Calculated properties

crystal & symmetry & theory & result \\
\hline
CdCaGe₂O₆ & R3, rhombohedral & DFT-HSE06 & cell volume (hexagonal axes) 342.9 Å³; number of formula units Z 3 \\
AuHgF₄ & P-1, triclinic & DFT-r2SCAN & unit cell volume (Z = 2) 209.3 Å³; volume per atom 17.44 Å³ \\
In₄Pt₂Pd₃ & C2/m, monoclinic & DFT-r2SCAN & conventional cell volume 311.6 Å³; number of formula units Z 2; volume per atom 17.31 Å³ \\
Lu5Ge3 & P63/mcm & BLYP & unit-cell volume (16 atoms) 385.0 Å³ \\
Ni3Sn3Si & Cm & DFT-PBEsol & unit cell volume (14 atoms) 226.3 Å³; volume per atom 16.16 Å³ \\
ZnCu₂O₃ & P-3m1, trigonal & MACE-MPA-0 (machine-learned potential) & cell volume (6 atoms) 58.90 Å³; volume per atom 9.817 Å³ \\
Al₁₀CoNb & R-3, rhombohedral & DFT-PBEsol & volume of the unit cell (hexagonal axes, 36 atoms) 547.8 Å³ \\
OsScSi₃ & Cmmm, orthorhombic & revTPSS & volume of the conventional unit cell 332.2 Å³; number of formula units Z 4 \\
Fe₂CoNaKO₅ & P2₁, monoclinic & DFT-r2SCAN & conventional cell volume 276.0 Å³; number of atoms in the cell 20 \\
PdTlRbF₃Br & Pm, monoclinic & DFT-r2SCAN & unit cell volume 156.5 Å³; number of formula units Z 1 \\
alpha-ThSi2-type lanthanum disilicide & - & DFT-r2SCAN & unit cell volume 262.3 Å³; number of atoms in the cell 12 \\
NaKS & P4/nmm, tetragonal & vdW-DF & conventional cell volume 164.9 Å³; number of formula units Z 2 \\